compound; symmetry; method; remark; magnetic moment [μB/formula unit]
MnBi2Se2Te2; R-3m; PBE; another spin order may be lower; 5.00
MgTaSbO6; Pmn21, No. 31; r²SCAN+rVV10; -; 0.00
MgMn2O3; Immm; HSE06; not the ground state; 10.00
CuFe3PtNi; Pm, No. 6; PBEsol; another spin order may be lower; 8.73